Calculated properties

We ran HSE06+D3 on a two-dimensional crystal of Mo<sub>2</sub>SeS<sub>3</sub> [Pm, monoclinic] (2 layers) and found that its cleaving energy is 0.37 J m⁻². We ran MACE-MPA-0+D3(BJ) (machine-learned potential) on a two-dimensional crystal of ZrSnBr<sub>6</sub> [C2/m, monoclinic] (2 layers) and found that its cleaving energy is 0.20 J m⁻². We ran r2SCAN+D3(BJ) on a two-dimensional crystal of InBiTe<sub>3</sub> [P2<sub>1</sub>/m, monoclinic] (2 layers) and found that its cleaving energy is 0.20 J m⁻². We ran r2SCAN+D3(BJ) on a two-dimensional crystal of nickel phosphorus triselenide [R-3, rhombohedral] (2 layers) (remark: not the ground state) and found that its cleaving energy is 0.33 J m⁻².